{"compound": "C2CrMo2", "space_group": "#166", "method": "SevenNet-l3i5 (machine-learned potential)", "bulk modulus [GPa]": 303}
{"compound": "B2GaHf2Ir5", "space_group": "#127", "method": "DFT (r2SCAN)", "absorption of a small sphere in water (400 to 700 nm) [μm²/μm³]": 11, "absorption of a small sphere in water (700 to 1350 nm) [μm²/μm³]": 3.5}
{"compound": "K2(HF)4(HF2)F", "space_group": "P21/c", "method": "DFT (r2SCAN)", "rms displacement at 298 K (K, a) [Å]": 0.168, "rms displacement at 298 K (K, b) [Å]": 0.166, "rms displacement at 298 K (K, c) [Å]": 0.150, "rms displacement at 298 K (H, a) [Å]": 0.190, "rms displacement at 298 K (H, b) [Å]": 0.202, "rms displacement at 298 K (H, c) [Å]": 0.197}
{"compound": "Nb(110)/LaAlO3(11−20) stack", "method": "r²SCAN+rVV10", "remark": "this method failed a lab check: a work of adhesion's change between two substrates", "work of separation [J/m²]": 1.95, "work of adhesion (at most twice the metal's surface energy) [J/m²]": 1.95, "contact angle [degrees]": 102}
{"compound": "Au2Se4SnSr", "space_group": "#23", "system": "n-type carriers", "method": "HSE06 + SOC", "highest power factor over relaxation time (with a coefficient of at least 100 microvolt per K, 300 K) [×10¹⁰ W/(m K² s)]": 3.6}
{"compound": "CsI6NbRb", "space_group": "#216", "method": "WC", "volume [Å³/atom]": 40.6}
{"compound": "Ag2Ga2S3Se", "space_group": "#5", "method": "DFT (r2SCAN)", "density [g/cm³]": 4.93, "energy above competing phases [meV/atom]": 3, "cohesive energy [eV/atom]": 3.45}
{"compound": "tetragonal CuInS2(110) with a cubic GaP(110) overlayer", "method": "r²SCAN+rVV10", "work of separation [J/m²]": 1.64, "shortest distance across [Å]": 2.24, "interface dipole [eV]": 0.00804}
{"compound": "BaO8Rb2Te2", "space_group": "#166", "method": "hybrid DFT (HSE06)", "calculated least direct gap [eV]": 4.73}
{"compound": "HfO8P2Sn", "space_group": "#12", "method": "r²SCAN shifted to the HSE06 gap", "refractive index at long wavelengths": 1.83, "electronic permittivity": 3.33, "refractive index at 589 nm": 1.86, "birefringence at long wavelengths": 0.069, "birefringence at 589 nm": 0.073, "Abbe number": 34}
{"compound": "SnTiV", "space_group": "#139", "method": "DFT (r2SCAN)", "remark": "The state that began with all its spins parallel has lost its moments, and lies 75 meV per spin above this order in r2SCAN, which is far less than parallel spins do in the model. So its spins don't follow the model, and none of these values can be relied on", "Neel temperature [K]": 599, "mean field temperature [K]": 1160, "Curie Weiss temperature [K]": -1720}
{"compound": "Ba2CaO6Os", "space_group": "#225", "method": "DFT (r2SCAN)", "states at Fermi level with spin-orbit coupling [per eV per atom]": 0.47}
{"compound": "Cl4Hf", "space_group": "#13", "method": "r²SCAN+rVV10", "isochoric specific heat at 298 K [J/(g K)]": 0.360}
{"compound": "AgGaMgY", "space_group": "#216", "method": "DFT (r2SCAN)", "states at the Fermi level [per eV per atom]": 0.32}
{"compound": "ordered Sn0.5Ge0.5O", "space_group": "#129", "system": "+2% strain along [100], no Poisson relaxation", "method": "rev-vdW-DF2", "lowest optical phonon at the zone centre (negative if imaginary) [cm⁻¹]": -60.77}
{"compound": "SrLaIr4", "space_group": "F-43m", "method": "PET-OMat-S (machine-learned potential)", "formation energy [eV/atom]": -0.50}
{"compound": "Cr2O13P4", "space_group": "#14", "method": "hybrid DFT (HSE06)", "calculated least direct gap [eV]": 4.71}
{"compound": "K2TlCaCl6", "space_group": "P21/c", "method": "r²SCAN+rVV10", "calculated least direct gap [eV]": 0.46, "calculated band gap with spin-orbit coupling [eV]": 0.43}
{"compound": "C15H19ClO3", "space_group": "#2", "method": "r²SCAN+rVV10", "elastic constant (C45) [GPa]": 1.0, "elastic constant (C46) [GPa]": 1.6, "elastic constant (C56) [GPa]": 0.7}
{"compound": "Rb2CdNpO6", "space_group": "Fm-3m", "method": "DFT (r2SCAN)", "volume [Å³/atom]": 15.6}
{"compound": "CrInMgS4", "space_group": "#74", "method": "DFT (r2SCAN)", "elastic constant (C11) [GPa]": 128, "elastic constant (C12) [GPa]": 39.0, "elastic constant (C13) [GPa]": 61.3, "elastic constant (C22) [GPa]": 131, "elastic constant (C23) [GPa]": 68.5, "elastic constant (C33) [GPa]": 111}
{"compound": "Bi2InPt7Sn2", "space_group": "#139", "method": "DFT (r2SCAN)", "field gradient Vzz (Sn) [×10²¹ V/m²]": -21.1, "field gradient's asymmetry (Sn)": 0.00, "field gradient Vzz (Bi) [×10²¹ V/m²]": -9.82, "field gradient's asymmetry (Bi)": 0.00, "quadrupole coupling size (Bi) [MHz]": 100, "highest NQR line (Bi) [MHz]": 16.7}
{"compound": "Sr2Au4InSi3", "space_group": "P-4m2", "method": "DFT (r2SCAN)", "bulk modulus [GPa]": 87}
{"compound": "S7Si3", "space_group": "#164", "method": "r²SCAN+rVV10", "net magnetic moment [μB/atom]": 0.00}